Calculated properties

## AlGa3O6 (Cm, no. 8)
PBE results
volume of the conventional unit cell (20 atoms): 213.5 Å³
volume per atom: 10.67 Å³

## PbLaNaSeTe2 (Cmcm, no. 63)
r2SCAN results
volume of the conventional unit cell: 762.4 Å³
number of formula units Z: 4

## CuV8O20 (Amm2, no. 38)
r2SCAN results
volume of the conventional unit cell (Z = 2): 753.4 Å³

## KF (Fm-3m, no. 225)
PBE results
volume of the conventional unit cell (Z = 4): 159.3 Å³
volume per atom: 19.92 Å³

## CuNiMnO4 (Imma, no. 74)
r²SCAN+U results
volume of the conventional unit cell (Z = 4): 284.8 Å³

## CsRbPtH2 (R3m, no. 160)
LDA results
volume of the conventional unit cell (hexagonal axes, 15 atoms): 408.1 Å³

## VCr4Mo2 (R-3m, no. 166)
SG4 results
volume of the conventional unit cell (hexagonal axes, 21 atoms): 266.1 Å³
volume per atom: 12.67 Å³

## MgAg2SiS2Se2 (C2, no. 5)
LDA results
volume of the conventional unit cell: 354.5 Å³
number of atoms in the cell: 16